Simulation summary

1. MgNb2O6 (P42/mnm): DFT (r2SCAN) effective mass of electrons 1.90 m_e
2. YCo2B2 (Fddd): WC (remark: doubtful: it includes the strain energy of another functional's geometry) formation energy from the elements -0.57 eV/atom
3. CuZnP2O7 (P-1): DFT (r2SCAN) mean phonon frequency ⟨ω⟩ for Cu atoms 202 cm-1, mean phonon frequency ⟨ω⟩ for Zn atoms 171 cm-1, mean phonon frequency ⟨ω⟩ for P atoms 641 cm-1, mean phonon frequency ⟨ω⟩ for O atoms 528 cm-1
4. CrSbS2 (Pc), antimony-121 Mössbauer spectra: r2SCAN+rVV10 Sb IS vs. InSb -4.57 mm/s, Sb quadrupole coupling constant -15.03 mm/s, EFG tensor eigenvalue V_zz for Sb 34.3 ×10²¹ V/m², Sb-site field-gradient asymmetry parameter 0.11
5. 2H-BaNiO3 (P63/mmc), -2% uniaxial strain along [0001]: HISS+SOC calculated smallest direct gap 3.951 eV, strain energy 5.082 meV atom⁻¹, axial stress under uniaxial loading (tensile positive) -6.336 GPa
6. Mo12P7 (P-6): DFT (r2SCAN) unscreened free-carrier plasma energy ħω_p 2.48 eV, minimum unscreened plasma energy over polarizations 1.71 eV, lowest-energy plasmon 23.22 eV, solar absorptance α_s (opaque) 37 %, daylight transmission at 10 nm thickness 17 %, hyperbolic spectral bandwidth Δ(ħω) 0.00 eV
7. BaAu4In6 (P-6m2): DFT (r2SCAN) (remark: metallic, and in good metals electrons carry most of the heat) Pugh's ductility index (B/G) 3.04, v_l 3.10 km s⁻¹, shear wave velocity 1.48 km s⁻¹, mean acoustic wave velocity 1.67 km s⁻¹, Θ_D 173 K, glass limit of κ_lat 0.41 W/m-K
8. glassy Ge24Si10Te66: a learned potential volumetric mass density 4.990 g cm⁻³, atomic density 28.768 atoms/nm³, mean coordination number ⟨r⟩ 2.740
9. CaSc2Se4 (P2/m): r2SCAN+rVV10 Ca root mean square displacement (1D RMSD) at 0 K 0.052 Å, Sc root mean square displacement (1D RMSD) at 0 K 0.047 Å, Se root mean square displacement (1D RMSD) at 0 K 0.042 Å
10. NaSrSn2 (Cmcm): DFT (r2SCAN) formation energy from the elements -0.52 eV/atom
11. CdGaSbTe (R3m): r2SCAN+rVV10 formation energy from the elements -0.32 eV/atom
12. AuInS2 (R-3m): PET-OMAD-S (machine-learned potential) VRH shear modulus G 15.22 GPa, modulus of elasticity (Hill average) 42.29 GPa, elastic stiffness coefficient c11 71.03 GPa, elastic stiffness coefficient c12 35.73 GPa, elastic stiffness coefficient c13 52.30 GPa, elastic stiffness coefficient c33 241.4 GPa
13. Ca2NiAsN (P4/mmm): DFT (r2SCAN) formation energy from the elements -0.90 eV/atom
14. Cs2CuVCl6 (P-3m1): r2SCAN+U+rVV10 nearest-neighbour V–Cl distance 2.41 Å, nearest-neighbour Cu–Cl distance 2.50 Å, nearest-neighbour Cs–Cl distance 3.59 Å
15. RbOsF8 (P4/nmm): DFT (r2SCAN) cohesive energy with SOC 3.65 eV/atom
16. RbNaMgO2 (C2/c), at 10 GPa: DFT-PBEsol lowest ω_opt(Γ) (< 0 if imaginary) 72.02 cm-1, mean clamped-ion dielectric constant 3.110, polarization-averaged long-wavelength refractive index 1.764